Cs6Br5Cl (space group P-62m) | GGA-PBEsol | formation energy per atom: -1.90 eV atom⁻¹
L12 ZrRh3 (space group Pm-3m, no. 221) | r2SCANh | formation energy per atom: -0.83 eV atom⁻¹
LiSbP4O12 (space group C2/c) | r²SCAN | formation energy per atom: -2.21 eV atom⁻¹
hexagonal WPt3 (space group P63/mmc, no. 194) | AM05 | formation energy per atom: -0.24 eV atom⁻¹
tetragonal Gd2Pd2Cd (space group P4/mbm, no. 127) | r²SCAN | formation energy per atom: -0.77 eV atom⁻¹
orthorhombic KAs8O12(AsF6) (space group Pmmm, no. 47) | HSE | formation energy per atom: -1.54 eV atom⁻¹
triclinic C22H12N2O2S (space group P-1, no. 2) | r2SCAN+rVV10 | formation energy per atom: -0.03 eV atom⁻¹
rhombohedral SrNi2TeO6 (space group R3, no. 146) | r2SCAN+U | formation energy per atom: -1.68 eV atom⁻¹
tetragonal ordered Ba0.5Sr0.5GaGe (space group P4mm, no. 99) | DFT-LDA | formation energy per atom: -0.43 eV atom⁻¹
Sc5Al2Te2 (space group Cmce) | r²SCAN | formation energy per atom: -0.84 eV atom⁻¹
tetragonal Ni3Pd4Cu (space group P4mm, no. 99) | r²SCAN | formation energy per atom: 0.00 eV atom⁻¹
monoclinic ZrTaSe4 (space group P2/m, no. 10) | r2SCAN+rVV10 | formation energy per atom: -1.22 eV atom⁻¹
tetragonal Ta3Ni4 (space group I4/mmm, no. 139) | r²SCAN | formation energy per atom: -0.27 eV atom⁻¹
PbAcO (space group P4/nmm) | r2SCAN+rVV10 | formation energy per atom: -2.33 eV atom⁻¹
monoclinic CoAlF5 (space group C2/m, no. 12) | r2SCAN+U | formation energy per atom: -3.18 eV atom⁻¹
monoclinic Tl3PaNp2S6 (space group C2/m, no. 12) | r2SCAN+rVV10 | formation energy per atom: -1.41 eV atom⁻¹
tetragonal TaPt2Cu (space group P4/mmm, no. 123) | LAK (remark: doubtful: it includes the strain energy of another functional's geometry) | formation energy per atom: -0.51 eV atom⁻¹
tetragonal LaCuOSe (space group P4/nmm, no. 129) | GGA-PBE | formation energy per atom: -2.00 eV atom⁻¹
rhombohedral PbBi2HfO6 (space group R3, no. 146) | MACE-MPA-0 (machine-learned potential) | formation energy per atom: -1.98 eV atom⁻¹
rhombohedral Cu3AmTe3 (space group R-3, no. 148) | r²SCAN | formation energy per atom: -0.54 eV atom⁻¹
orthorhombic perovskite SrRuO3 | r²SCAN | formation energy per atom: -2.06 eV atom⁻¹
orthorhombic LiTiMoO4 (space group Cmcm, no. 63) | r2SCAN+U | formation energy per atom: -2.58 eV atom⁻¹
Ga2BiSbO8 (space group Cmmm) | r²SCAN | formation energy per atom: -1.57 eV atom⁻¹
monoclinic Sr2RhPuO6 (space group P21/c, no. 14) | r2SCAN+U | formation energy per atom: -2.68 eV atom⁻¹
Ti2Nb (space group P6/mmm) | r²SCAN | formation energy per atom: 0.08 eV atom⁻¹
tetragonal FeCo2Pt5Ni2 (space group P4/mmm, no. 123) | SevenNet-l3i5 (machine-learned potential) | formation energy per atom: -0.04 eV atom⁻¹
orthorhombic LaScGe2 (space group Pnma, no. 62) | r²SCAN | formation energy per atom: -0.86 eV atom⁻¹
BeAl2SnAs4 (space group I-42m) | HSE | formation energy per atom: -0.43 eV atom⁻¹
rhombohedral Ba2NiPt6Si (space group R-3m, no. 166) | r²SCAN | formation energy per atom: -0.69 eV atom⁻¹
trigonal Ni2InCuSn4 (space group P-3m1, no. 164) | GGA-PBEsol | formation energy per atom: -0.16 eV atom⁻¹
tetragonal Pt4Co4Ge (space group I4/mmm, no. 139) | DFT-LDA | formation energy per atom: -0.12 eV atom⁻¹
NixCu1−xWO4 (x = 0.25) (space group P2/c, no. 13), random-alloy phase | r2SCAN+U (remark: The cell didn't keep the structure that is given, since it was strained by 5%, so its values are those of a distorted form) | formation energy per atom: -1.78 eV atom⁻¹